{"compound": "Ca2Ga2In", "space_group": "Cmmm, orthorhombic", "method": "DFT (r2SCAN)", "ħω_p (intraband, unscreened) [eV]": 5.77, "minimum unscreened plasma energy over polarizations [eV]": 5.08, "lowest plasmon energy ħω_pl [eV]": 12.12, "plasmonic FOM (−Re ε/Im ε) at 633 nm": 0.29, "α_s (opaque sample) [%]": 35, "fraction of daylight transmitted by a 10-nm-thick film [%]": 28}
{"compound": "FeMn2Rh3", "space_group": "P4/mmm, tetragonal", "method": "DFT (r2SCAN)", "ħω_p (intraband, unscreened) [eV]": 4.57, "minimum unscreened plasma energy over polarizations [eV]": 4.45, "α_s (opaque sample) [%]": 41, "fraction of daylight transmitted by a 10-nm-thick film [%]": 17, "energy width ΔE of the hyperbolic window [eV]": 0.00, "average interband ε₂ between 800 and 2500 nm": 27}
{"compound": "In3La2Mg2", "space_group": "Cmcm, orthorhombic", "method": "DFT (r2SCAN)", "ħω_p (intraband, unscreened) [eV]": 2.32, "minimum unscreened plasma energy over polarizations [eV]": 1.71, "lowest plasmon energy ħω_pl [eV]": 11.55, "plasmonic FOM (−Re ε/Im ε) at 633 nm": 0.05, "α_s (opaque sample) [%]": 44, "fraction of daylight transmitted by a 10-nm-thick film [%]": 21}
{"compound": "FeMnTiV", "space_group": "F-43m, cubic", "method": "DFT (r2SCAN)", "ħω_p (intraband, unscreened) [eV]": 5.24, "lowest plasmon energy ħω_pl [eV]": 15.60, "α_s (opaque sample) [%]": 41, "fraction of daylight transmitted by a 10-nm-thick film [%]": 25, "average interband ε₂ between 800 and 2500 nm": 35}
{"compound": "CaRhGa2", "space_group": "Cmcm", "method": "DFT (r2SCAN)", "ħω_p (intraband, unscreened) [eV]": 5.11, "minimum unscreened plasma energy over polarizations [eV]": 3.45, "lowest plasmon energy ħω_pl [eV]": 13.81, "plasmonic FOM (−Re ε/Im ε) at 633 nm": 0.74, "α_s (opaque sample) [%]": 37, "fraction of daylight transmitted by a 10-nm-thick film [%]": 42}
{"compound": "AgAl6", "space_group": "R-3m, rhombohedral", "method": "DFT (r2SCAN)", "ħω_p (intraband, unscreened) [eV]": 8.61, "minimum unscreened plasma energy over polarizations [eV]": 7.94, "lowest plasmon energy ħω_pl [eV]": 15.68, "plasmonic FOM (−Re ε/Im ε) at 633 nm": 1.5, "α_s (opaque sample) [%]": 12, "fraction of daylight transmitted by a 10-nm-thick film [%]": 9}
{"compound": "thorium tetraboride", "space_group": "P4/mbm, tetragonal", "method": "DFT (r2SCAN)", "ħω_p (intraband, unscreened) [eV]": 4.90, "minimum unscreened plasma energy over polarizations [eV]": 4.10, "lowest plasmon energy ħω_pl [eV]": 17.77, "plasmonic FOM (−Re ε/Im ε) at 633 nm": 0.05, "α_s (opaque sample) [%]": 47, "fraction of daylight transmitted by a 10-nm-thick film [%]": 38}
{"compound": "Al4Au2CaSi", "space_group": "P4/nmm, tetragonal", "method": "DFT (r2SCAN)", "ħω_p (intraband, unscreened) [eV]": 4.57, "minimum unscreened plasma energy over polarizations [eV]": 3.95, "lowest plasmon energy ħω_pl [eV]": 14.11, "α_s (opaque sample) [%]": 43, "fraction of daylight transmitted by a 10-nm-thick film [%]": 29, "energy width ΔE of the hyperbolic window [eV]": 0.00}
{"compound": "ScRh7", "space_group": "Fm-3m", "method": "DFT (r2SCAN)", "ħω_p (intraband, unscreened) [eV]": 6.98, "lowest plasmon energy ħω_pl [eV]": 9.65, "plasmonic FOM (−Re ε/Im ε) at 633 nm": 1.2, "α_s (opaque sample) [%]": 20, "fraction of daylight transmitted by a 10-nm-thick film [%]": 16, "average interband ε₂ between 800 and 2500 nm": 84}
{"compound": "Ag3AlCa2Sn4", "space_group": "P-4m2, tetragonal", "method": "DFT (r2SCAN)", "ħω_p (intraband, unscreened) [eV]": 4.66, "minimum unscreened plasma energy over polarizations [eV]": 1.33, "lowest plasmon energy ħω_pl [eV]": 12.24, "α_s (opaque sample) [%]": 43, "fraction of daylight transmitted by a 10-nm-thick film [%]": 21, "energy width ΔE of the hyperbolic window [eV]": 0.76}
{"compound": "Pd8Se", "space_group": "P-62m", "method": "DFT (r2SCAN)", "ħω_p (intraband, unscreened) [eV]": 2.91, "minimum unscreened plasma energy over polarizations [eV]": 2.21, "plasmonic FOM (−Re ε/Im ε) at 633 nm": 0.57, "α_s (opaque sample) [%]": 30, "fraction of daylight transmitted by a 10-nm-thick film [%]": 22, "energy width ΔE of the hyperbolic window [eV]": 0.00}
{"compound": "MoPt6Zn", "space_group": "P4/mmm, tetragonal", "method": "DFT (r2SCAN)", "ħω_p (intraband, unscreened) [eV]": 3.21, "minimum unscreened plasma energy over polarizations [eV]": 2.82, "plasmonic FOM (−Re ε/Im ε) at 633 nm": 0.02, "α_s (opaque sample) [%]": 33, "fraction of daylight transmitted by a 10-nm-thick film [%]": 9, "energy width ΔE of the hyperbolic window [eV]": 0.00}
{"compound": "AlCu3Ti2", "space_group": "P63/mmc, hexagonal", "method": "DFT (r2SCAN)", "ħω_p (intraband, unscreened) [eV]": 3.98, "minimum unscreened plasma energy over polarizations [eV]": 3.77, "lowest plasmon energy ħω_pl [eV]": 14.97, "plasmonic FOM (−Re ε/Im ε) at 633 nm": 0.28, "α_s (opaque sample) [%]": 38, "fraction of daylight transmitted by a 10-nm-thick film [%]": 25}
{"compound": "Ir2LaNiSc2Sn3", "space_group": "Amm2, orthorhombic", "method": "DFT (r2SCAN)", "ħω_p (intraband, unscreened) [eV]": 3.43, "minimum unscreened plasma energy over polarizations [eV]": 2.28, "lowest plasmon energy ħω_pl [eV]": 14.54, "α_s (opaque sample) [%]": 45, "fraction of daylight transmitted by a 10-nm-thick film [%]": 22, "energy width ΔE of the hyperbolic window [eV]": 0.00}
{"compound": "La2Pt6Sn", "space_group": "C2/m", "method": "DFT (r2SCAN)", "ħω_p (intraband, unscreened) [eV]": 3.24, "minimum unscreened plasma energy over polarizations [eV]": 2.97, "lowest plasmon energy ħω_pl [eV]": 12.16, "plasmonic FOM (−Re ε/Im ε) at 633 nm": 0.09, "α_s (opaque sample) [%]": 44, "fraction of daylight transmitted by a 10-nm-thick film [%]": 24}
{"compound": "Ag4Ba3Bi4", "space_group": "Immm, orthorhombic", "method": "r²SCAN+rVV10", "ħω_p (intraband, unscreened) [eV]": 2.07, "minimum unscreened plasma energy over polarizations [eV]": 0.68, "lowest plasmon energy ħω_pl [eV]": 10.39, "α_s (opaque sample) [%]": 55, "fraction of daylight transmitted by a 10-nm-thick film [%]": 20, "energy width ΔE of the hyperbolic window [eV]": 0.21}
{"compound": "C3MgS6Ta6", "space_group": "C2/m, monoclinic", "method": "DFT (r2SCAN)", "ħω_p (intraband, unscreened) [eV]": 4.24, "minimum unscreened plasma energy over polarizations [eV]": 1.09, "lowest plasmon energy ħω_pl [eV]": 1.81, "photon-energy span of the clear window above the plasmon [eV]": 0.00, "α_s (opaque sample) [%]": 53, "fraction of daylight transmitted by a 10-nm-thick film [%]": 58}
{"compound": "Ge3MgSr2Zn4", "space_group": "P-4m2, tetragonal", "method": "DFT (r2SCAN)", "ħω_p (intraband, unscreened) [eV]": 3.52, "minimum unscreened plasma energy over polarizations [eV]": 1.53, "lowest plasmon energy ħω_pl [eV]": 12.86, "α_s (opaque sample) [%]": 48, "fraction of daylight transmitted by a 10-nm-thick film [%]": 21, "energy width ΔE of the hyperbolic window [eV]": 0.52}
{"compound": "S2Se3Y6", "space_group": "C2/m, monoclinic", "method": "DFT (r2SCAN)", "ħω_p (intraband, unscreened) [eV]": 2.78, "minimum unscreened plasma energy over polarizations [eV]": 2.26, "lowest plasmon energy ħω_pl [eV]": 12.65, "plasmonic FOM (−Re ε/Im ε) at 633 nm": 0.83, "α_s (opaque sample) [%]": 42, "fraction of daylight transmitted by a 10-nm-thick film [%]": 51}
{"compound": "La3Ni2Zn2", "space_group": "C2/m, monoclinic", "method": "DFT (r2SCAN)", "ħω_p (intraband, unscreened) [eV]": 3.14, "minimum unscreened plasma energy over polarizations [eV]": 2.83, "lowest plasmon energy ħω_pl [eV]": 11.71, "plasmonic FOM (−Re ε/Im ε) at 633 nm": 0.36, "α_s (opaque sample) [%]": 38, "fraction of daylight transmitted by a 10-nm-thick film [%]": 27}
{"compound": "AcAlCu2", "space_group": "R-3m, rhombohedral", "method": "DFT (r2SCAN)", "ħω_p (intraband, unscreened) [eV]": 4.88, "minimum unscreened plasma energy over polarizations [eV]": 3.82, "lowest plasmon energy ħω_pl [eV]": 12.08, "plasmonic FOM (−Re ε/Im ε) at 633 nm": 0.89, "α_s (opaque sample) [%]": 37, "fraction of daylight transmitted by a 10-nm-thick film [%]": 38}
{"compound": "V3RhN", "space_group": "Pm-3m", "method": "DFT (r2SCAN)", "ħω_p (intraband, unscreened) [eV]": 3.88, "lowest plasmon energy ħω_pl [eV]": 13.11, "plasmonic FOM (−Re ε/Im ε) at 633 nm": 0.09, "α_s (opaque sample) [%]": 37, "fraction of daylight transmitted by a 10-nm-thick film [%]": 17, "average interband ε₂ between 800 and 2500 nm": 49}
{"compound": "Mn5Si2V", "space_group": "R-3m, rhombohedral", "method": "DFT (r2SCAN)", "ħω_p (intraband, unscreened) [eV]": 2.50, "minimum unscreened plasma energy over polarizations [eV]": 2.38, "lowest plasmon energy ħω_pl [eV]": 22.07, "α_s (opaque sample) [%]": 47, "fraction of daylight transmitted by a 10-nm-thick film [%]": 15, "energy width ΔE of the hyperbolic window [eV]": 0.00}
{"compound": "CCoPdSc2", "space_group": "P4/mmm, tetragonal", "method": "DFT (r2SCAN)", "ħω_p (intraband, unscreened) [eV]": 3.74, "minimum unscreened plasma energy over polarizations [eV]": 3.49, "lowest plasmon energy ħω_pl [eV]": 8.89, "α_s (opaque sample) [%]": 47, "fraction of daylight transmitted by a 10-nm-thick film [%]": 32, "energy width ΔE of the hyperbolic window [eV]": 0.00}